First-principles data

Ag3As2Ba (#12) by r²SCAN -> unit cell volume 545.0 Å³, number of atoms in the cell 24, volume per atom 22.71 Å³
BInSb2 (#160) by LDA -> unit cell volume (hexagonal axes, Z = 3) 300.7 Å³